Computed values

Cs3GaSe3 (No. 14) was studied in r2SCAN+rVV10, where its main component V_zz of the EFG tensor at Ga equals 4.99 ×10²¹ V/m², its Ga-site field-gradient asymmetry parameter equals 0.51, its magnitude of C_Q(Ga) equals 20.6 MHz and its highest NQR transition frequency for Ga equals 10.7 MHz. Within DFT (r2SCAN), Ti6CoGa2 (No. 189) is found to have a main component V_zz of the EFG tensor at Co of 10.3 ×10²¹ V/m², a Co-site field-gradient asymmetry parameter of 0.00, a magnitude of C_Q(Co) of 105 MHz, a highest NQR transition frequency for Co of 22.4 MHz, a main component V_zz of the EFG tensor at Ga of 9.80 ×10²¹ V/m² and a Ga-site field-gradient asymmetry parameter of 0.02. Within DFT (r2SCAN), Mg6Cu16Si7 (No. 225) is found to have a main component V_zz of the EFG tensor at Mg of 1.09 ×10²¹ V/m², a Mg-site field-gradient asymmetry parameter of 0.00, a magnitude of C_Q(Mg) of 5.23 MHz and a highest NQR transition frequency for Mg of 1.57 MHz. Ba2CrTaS6 (No. 225) was studied in DFT (r2SCAN), where its main component V_zz of the EFG tensor at Ba equals 0.007 ×10²¹ V/m², its Ba-site field-gradient asymmetry parameter equals 0.00, its magnitude of C_Q(Ba) equals 0.039 MHz, its highest NQR transition frequency for Ba equals 0.020 MHz, its main component V_zz of the EFG tensor at Cr equals 0.165 ×10²¹ V/m² and its Cr-site field-gradient asymmetry parameter equals 0.00. Within DFT (r2SCAN), La4NiIr2 (No. 12) is found to have a main component V_zz of the EFG tensor at Ni of -7.92 ×10²¹ V/m², a Ni-site field-gradient asymmetry parameter of 0.46, a magnitude of C_Q(Ni) of 31.0 MHz and a highest NQR transition frequency for Ni of 16.0 MHz. Within DFT (r2SCAN), NbPd5Zn4 (No. 123) is found to have a main component V_zz of the EFG tensor at Nb of -1.17 ×10²¹ V/m², a Nb-site field-gradient asymmetry parameter of 0.00, a magnitude of C_Q(Nb) of 9.08 MHz and a highest NQR transition frequency for Nb of 1.51 MHz. RbCo(SO4)2 (No. 2) was studied in r2SCAN+U, where its main component V_zz of the EFG tensor at Rb equals 4.10 ×10²¹ V/m², its Rb-site field-gradient asymmetry parameter equals 0.03, its magnitude of C_Q(Rb) equals 13.2 MHz, its highest NQR transition frequency for Rb equals 6.62 MHz, its main component V_zz of the EFG tensor at Co equals 17.9 ×10²¹ V/m² and its Co-site field-gradient asymmetry parameter equals 0.23. YSc2AgN (P4/mmm) was studied in DFT (r2SCAN), where its main component V_zz of the EFG tensor at Y equals -9.91 ×10²¹ V/m², its Y-site field-gradient asymmetry parameter equals 0.00, its main component V_zz of the EFG tensor at Sc equals -8.22 ×10²¹ V/m², its Sc-site field-gradient asymmetry parameter equals 0.04, its magnitude of C_Q(Sc) equals 43.7 MHz and its highest NQR transition frequency for Sc equals 9.37 MHz. Ta10Ga6C (No. 162) was studied in DFT (r2SCAN), where its main component V_zz of the EFG tensor at Ga equals -6.99 ×10²¹ V/m², its Ga-site field-gradient asymmetry parameter equals 0.88, its magnitude of C_Q(Ga) equals 28.9 MHz, its highest NQR transition frequency for Ga equals 16.2 MHz, its main component V_zz of the EFG tensor at C equals -0.13 ×10²¹ V/m² and its C-site field-gradient asymmetry parameter equals 0.00. Within DFT (r2SCAN), Mg2Sn9O13 (No. 12) is found to have a main component V_zz of the EFG tensor at Mg of 0.94 ×10²¹ V/m², a Mg-site field-gradient asymmetry parameter of 0.77, a magnitude of C_Q(Mg) of 4.52 MHz and a highest NQR transition frequency for Mg of 1.24 MHz. Rb2NaCo(CN)6 (No. 14) was studied in DFT (r2SCAN), where its main component V_zz of the EFG tensor at Rb equals -1.91 ×10²¹ V/m², its Rb-site field-gradient asymmetry parameter equals 0.64, its magnitude of C_Q(Rb) equals 6.17 MHz, its highest NQR transition frequency for Rb equals 3.29 MHz, its main component V_zz of the EFG tensor at Na equals -0.177 ×10²¹ V/m² and its Na-site field-gradient asymmetry parameter equals 0.81. Cu4Au3Al (No. 123) was studied in DFT (r2SCAN), where its main component V_zz of the EFG tensor at Al equals -0.33 ×10²¹ V/m², its Al-site field-gradient asymmetry parameter equals 0.00, its magnitude of C_Q(Al) equals 1.17 MHz and its highest NQR transition frequency for Al equals 0.352 MHz. CeAg2ZnF8 (No. 2) was studied in DFT (r2SCAN), where its main component V_zz of the EFG tensor at Ag equals 3.41 ×10²¹ V/m², its Ag-site field-gradient asymmetry parameter equals 0.59, its main component V_zz of the EFG tensor at Zn equals 13.6 ×10²¹ V/m², its Zn-site field-gradient asymmetry parameter equals 0.19, its magnitude of C_Q(Zn) equals 40.0 MHz and its highest NQR transition frequency for Zn equals 11.9 MHz. Within DFT (r2SCAN), Ba2PdTaO6 (No. 225) is found to have a main component V_zz of the EFG tensor at Ba of -0.01 ×10²¹ V/m², a main component V_zz of the EFG tensor at O of 8.70 ×10²¹ V/m², an O-site field-gradient asymmetry parameter of 0.00, a magnitude of C_Q(O) of 5.38 MHz and a highest NQR transition frequency for O of 1.61 MHz. Na3Pu3SnSe8 (No. 166) was studied in r2SCAN+rVV10, where its main component V_zz of the EFG tensor at Na equals -0.11 ×10²¹ V/m², its Na-site field-gradient asymmetry parameter equals 0.40, its magnitude of C_Q(Na) equals 0.284 MHz, its highest NQR transition frequency for Na equals 0.146 MHz, its main component V_zz of the EFG tensor at Sn equals -2.08 ×10²¹ V/m² and its Sn-site field-gradient asymmetry parameter equals 0.00. Sr2ZrMoO6 (No. 14) was studied in r2SCAN+U, where its main component V_zz of the EFG tensor at Sr equals -3.75 ×10²¹ V/m², its Sr-site field-gradient asymmetry parameter equals 0.66, its magnitude of C_Q(Sr) equals 27.6 MHz, its highest NQR transition frequency for Sr equals 4.44 MHz, its main component V_zz of the EFG tensor at Zr equals -5.32 ×10²¹ V/m² and its Zr-site field-gradient asymmetry parameter equals 0.46.